1. ZrTeS4 (space group C2/m): r²SCAN+D3(BJ) cell volume 284.8 Å³, number of formula units Z 2
2. YInScAlN4 (space group P2/m): PET-OMat-S+D3(BJ) (machine-learned potential) cell volume (Z = 1) 92.62 Å³, volume per atom 11.58 Å³
3. MgV2F10 (space group C2/m): PBE+U cell volume 374.9 Å³, number of formula units Z 2, volume per atom 14.42 Å³
4. Zr2Ge3 (space group Pmma): r²SCAN cell volume (Z = 16) 1477 Å³
5. NbIO6 (space group R-3): r²SCAN+D4 cell volume (hexagonal axes) 293.3 Å³, number of formula units Z 3
6. YCuO3 (space group Pbcm): r²SCAN cell volume (20 atoms) 242.0 Å³
7. Mg2STe (space group Pmc21): HSE cell volume 221.0 Å³, number of atoms in the cell 8
8. HfInGa2 (space group I4/mmm): r²SCAN cell volume 149.8 Å³, number of formula units Z 2, volume per atom 18.72 Å³
9. YCoAl2 (space group Cmcm): MACE-MPA-0 (machine-learned potential) cell volume (16 atoms) 282.5 Å³, volume per atom 17.65 Å³
10. SnZr2S2Se4 (space group C2): r²SCAN+D3(BJ) cell volume 454.8 Å³, number of atoms in the cell 18
11. germania (GeO2) (space group Pnma): GGA-PBEsol cell volume (Z = 4) 146.8 Å³
12. MgFe2O3 (space group Immm): MACE-MPA-0 (machine-learned potential) cell volume (12 atoms) 127.8 Å³, volume per atom 10.65 Å³